Computed values

Crystal; Symmetry; Method; Result
In3Ta3O6(BO3)2; #189; DFT-r2SCAN; "per-atom electron population of the occupied B(2p) states 1.1; centroid of the occupied B 2p PDOS (E_VBM = 0) -6.18 eV; per-atom electron population of the occupied O(2p) states 4.9; centroid of the occupied O 2p PDOS (E_VBM = 0) -4.06 eV"
Cs3CuSn4; #59; DFT-r2SCAN; "per-atom electron population of the occupied Sn(5p) states 2.9; centroid of the occupied Sn 5p PDOS (E_VBM = 0) -1.43 eV"
Li2PbNpCl8; P-1; r2SCAN+U; "per-atom electron population of the occupied Pb(6s) states 2.0; centroid of the occupied Pb 6s PDOS (E_VBM = 0) -5.94 eV; per-atom electron population of the occupied Pb(6p) states 1.2; per-atom electron population of the occupied Np(6d) states 2.1; per-atom electron population of the occupied Np(5f) states 3.8; centroid of the occupied Np 5f PDOS (E_VBM = 0) -1.21 eV"
C15H13F2NO4; P-1; r2SCAN+rVV10; "per-atom electron population of the occupied N(2p) states 3.6; centroid of the occupied N 2p PDOS (E_VBM = 0) -3.63 eV; per-atom electron population of the occupied F(2p) states 5.2; centroid of the occupied F 2p PDOS (E_VBM = 0) -5.52 eV"